Simulation summary

r2SCAN+rVV10 run on Cs3Nb2Cl9 (0001) [P63/mmc], terminated by Cs over 3 Cl, from the bulk band edges finished: surface ionization potential (IP) = 4.23 eV
HSE run on Ga3AlN4 (010) [Pm], terminated by Ga2N2 over GaAlN2, from the bulk band edges finished: surface ionization potential (IP) = 6.55 eV
r2SCAN+U run on Tutton salt K2Ni(SO4)2·6H2O (10-2), terminated by a half layer of H over a half layer of H and H, from the bulk band edges finished: surface ionization potential (IP) = 6.33 eV
GGA-PBEsol run on InAlS2 [C2/m], (110) surface, 5.1 Å film finished: surface ionization potential (IP) = 5.41 eV